Simulation summary

## TbAgPo2 in P212121
r2SCAN results
conventional cell volume: 514.2 Å³
number of formula units Z: 4
volume per atom: 32.14 Å³

## Au2InSn2 in P63/mmc
PBEsol results
conventional cell volume: 233.9 Å³
number of formula units Z: 2
volume per atom: 23.39 Å³

## Zr6AgGa2 in P-62m
PBEsol results
conventional cell volume (9 atoms): 182.7 Å³
volume per atom: 20.31 Å³

## cubic lanthana
PBE results
conventional cell volume: 1486 Å³
number of formula units Z: 16

## Mg2SSe in R-3m
PBEsol results
conventional cell volume (hexagonal axes): 225.0 Å³
number of formula units Z: 3
volume per atom: 18.75 Å³

## Cu2CdSiS4 in I-42m
HSE06 results
conventional cell volume: 311.0 Å³
number of formula units Z: 2

## Mn4Co2NiPd in P4/mmm
r2SCAN results
conventional cell volume (Z = 1): 101.5 Å³
volume per atom: 12.69 Å³

## Al2B4N3P3 in P3m1
rev-vdW-DF2 results
conventional cell volume: 145.2 Å³
number of atoms in the cell: 12

## NbW2Te2Se4 in P3m1
r2SCAN+rVV10 results
conventional cell volume: 209.2 Å³
number of atoms in the cell: 9

## Pd4S in P-421c
TM results
conventional cell volume: 145.5 Å³
number of formula units Z: 2

## LiBO2 in Pnma
r2SCAN results
conventional cell volume (16 atoms): 153.1 Å³

## BaSn in Pm-3m
PBE results
conventional cell volume: 76.60 Å³
number of formula units Z: 1

## ScPtAs in F-43m
PBEsol results
conventional cell volume: 226.7 Å³
number of formula units Z: 4

## Ag2BiSb in P-6m2
r2SCAN results
conventional cell volume (Z = 1): 98.84 Å³

## lithium iron(III) oxide (LiFeO2) in Cmcm
PBEsol results
remark: doubtful
conventional cell volume (Z = 4): 146.3 Å³
volume per atom: 9.142 Å³

## mercury chromite (HgCr2O4) in I41/amd
PBEsol results
conventional cell volume: 321.3 Å³
number of formula units Z: 4
volume per atom: 11.47 Å³